Calculated properties

[GGA-PBEsol] C1 In5 N4 [I4/m]: unit cell volume (Z = 2) = 255.5 Å³
[DFT-LDA] Ge2 Pd1 [Pnnm]: unit cell volume = 102.0 Å³, number of formula units Z = 2, volume per atom = 17.00 Å³
[r2SCAN meta-GGA] Ag3 Ba2 Ga1 In4 [P4̄m2]: unit cell volume = 267.6 Å³, number of atoms in the cell = 10, volume per atom = 26.76 Å³
[r2SCAN meta-GGA] Bi1 Li2 S3 [P1̄]: unit cell volume (Z = 2) = 261.4 Å³
[r²SCAN+rVV10] Hf2 Te1 [C2/m]: unit cell volume (24 atoms) = 554.4 Å³
[r2SCAN meta-GGA] In8 Mo1 P16 Sn3 Zn4 [P4̄m2]: unit cell volume = 764.2 Å³, number of atoms in the cell = 32
[r2SCAN meta-GGA] wurtzite ZnO: unit cell volume = 47.24 Å³, number of formula units Z = 2
[Stillinger-Weber (force field)] S3 Se2 Zn5 [R3m]: unit cell volume (hexagonal axes) = 630.6 Å³, number of formula units Z = 3